Simulation summary

We ran r2SCAN+U+rVV10 on RbK2TiBr6 in P1 and found that its energy above the hull (EAH) is 50 meV atom⁻¹ and its mass per unit volume is 3.21 g/cm3.

When tetragonal AgCuInGaTe4 in I-4, no. 82 is calculated with r2SCAN+rVV10, the Ga quadrupolar coupling magnitude is 2.17 MHz, the position of the highest-frequency peak in the gallium NQR spectrum is 1.08 MHz, the electric field gradient (EFG) V_zz at tellurium nuclei is -26.3 ×10²¹ V/m² and the EFG asymmetry parameter η at the Te site is 0.71.

When rhombohedral YMgO2F in R3m, no. 160 is calculated with evGW0 from r2SCAN, the minimum vertical QP gap in eigenvalue-only self-consistent GW with fixed W (evGW0) is 6.74 eV.

When conduction electrons in monoclinic calcium metatantalate (CaTa2O6) in C2/m, no. 12 is calculated with HSE06 with spin–orbit coupling, the Seebeck coefficient S at T = 900 K and doping concentration 1e+18 cm⁻³ is -760 μV/K, the Seebeck coefficient S at T = 900 K and doping concentration 1e+19 cm⁻³ is -562 μV/K, the Seebeck coefficient S at T = 900 K and doping concentration 1e+20 cm⁻³ is -366 μV/K and the Seebeck coefficient S at T = 900 K and doping concentration 1e+21 cm⁻³ is -185 μV/K.

We ran r2SCAN with HSE06 band edges on the N_Se defect in defect chalcopyrite HgAl2Se4 (under the most favorable growth conditions for the defect) (remark: further charges may be stable) and found that its defect formation energy of the +1 charge state for E_F at the valence band edge is 3.10 eV, its defect formation energy of the 0 charge state for E_F at the valence band edge is 2.88 eV and its defect formation energy of the -1 charge state for E_F at the valence band edge is 3.78 eV.

We ran DFT (r2SCAN) on orthorhombic Sc3ZrCo2 intermetallic in Pmc21, no. 26 and found that its ratio of absorption cross-section to particle volume for a small sphere suspended in water at wavelengths of 400 to 700 nm is 12 μm²/μm³ and its ratio of absorption cross-section to particle volume for a small sphere suspended in water at wavelengths of 700 to 1350 nm is 5.4 μm²/μm³.

When monoclinic hafnium titanium palladium arsenide (HfTi2Pd4As4) in Pm, no. 6 is calculated with DFT (r2SCAN), the C44 is 55.8 GPa, the C55 is 54.3 GPa, the C66 is 68.5 GPa, the C15 is 1.8 GPa, the C25 is -0.5 GPa and the C35 is 5.1 GPa.

We ran DFT (r2SCAN) on orthorhombic niobium osmium boride (NbOsB) in Pbam, no. 55 and found that its (ρλ)_max (worst transport axis) is 58.7 ×10⁻¹⁶ Ω m².